Simulation summary

We ran HSE06, with r²SCAN's spin-orbit correction and a shift set by hand on Ga6GeAs4Se5 in C2 (wavelength: 580, thickness: 500, diameter: 5, bias: 0, gap: HSE06, bands: semilocal, shift: -0.2) (remark: with an input set by hand) and found that its calculated photodiode band gap is 1.24 eV.